The 57Fe nuclear gamma resonance (NGR) spectrum of Tl$_4$FeF$_6$ (thallium iron fluoride) in P4/mnc was studied in r2SCAN, where its Fe Mössbauer shift δ (w.r.t. alpha-Fe) equals 1.17 mm/s, its quadrupole splitting ΔE$_Q$ of Fe equals 2.56 mm/s, its electric field gradient (EFG) V$_{zz}$ at iron nuclei equals 15.4 ×10²¹ V/m², its EFG asymmetry parameter η at the Fe site equals 0.00 and its spin magnetization integrated over the Fe atomic sphere equals 3.39 μ_B.